Calculated properties

Calculations on tetragonal Na2WO4 (space group I-42m) with MACE-MPA-0 (machine-learned potential) yield a unit cell volume (Z = 2) of 280.4 Å³. With r2SCAN+rVV10, we obtain for rhombohedral Tl3Ce3US8 (space group R-3m) a unit cell volume (hexagonal axes) of 1331 Å³ and a number of formula units Z of 3. With HISS, we obtain for orthorhombic Sr9Cd4Bi9 (space group Pbam) a unit cell volume (44 atoms) of 1542 Å³. Calculations on monoclinic CoGaSe3 (space group C2/c) with r2SCAN+rVV10 yield a unit cell volume of 2098 Å³ and a number of formula units Z of 16. Calculations on tetragonal LaPdZn4Si2 (space group P4/mmm) with r²SCAN yield a unit cell volume of 142.9 Å³, a number of formula units Z of 1 and a volume per atom of 17.86 Å³. Calculations on monoclinic ScInAl2N4 (space group Pm) with GGA-PBE yield a unit cell volume of 101.9 Å³, a number of formula units Z of 1 and a volume per atom of 12.74 Å³. Calculations on tetragonal Y2Pd2Ga (space group P4/mbm) with GGA-PBEsol yield a unit cell volume of 203.9 Å³, a number of atoms in the cell of 10 and a volume per atom of 20.39 Å³. With r2SCAN+rVV10, we obtain for K6NaAuSe3 (space group P63mc) a unit cell volume (Z = 2) of 700.7 Å³. Calculations on monoclinic InB3As2Sb2 (space group C2) with r²SCAN yield a unit cell volume of 306.3 Å³, a number of atoms in the cell of 16 and a volume per atom of 19.14 Å³. With SevenNet-0 (machine-learned potential), we obtain for orthorhombic CeCoSi2 (space group Cmcm) a unit cell volume (Z = 4) of 268.9 Å³. With GGA-PBEsol, we obtain for tetragonal Rh4PtGa5 (space group P4/mmm) a unit cell volume (10 atoms) of 136.9 Å³. Calculations on orthorhombic Ta3VSe10 (space group Amm2) with r²SCAN yield a unit cell volume of 898.1 Å³ and a number of atoms in the cell of 28. With HSE, we obtain for triclinic TlC4O2F2 (space group P-1) (remark: doubtful: it relaxed to a cell whose proportions differ from the given one's by over 8%) a unit cell volume of 268.5 Å³ and a number of formula units Z of 2. With revPBE+D3, we obtain for orthorhombic LaNi (space group Cmcm) a unit cell volume of 172.2 Å³, a number of formula units Z of 4 and a volume per atom of 21.52 Å³. With r2SCAN+rVV10, we obtain for MnFe2S4 (space group I-42m) a unit cell volume (Z = 2) of 286.2 Å³. With r2SCAN+rVV10, we obtain for C8H8Br2N4O2Re (space group C2/c) a unit cell volume of 1274 Å³, a number of formula units Z of 4 and a volume per atom of 12.74 Å³.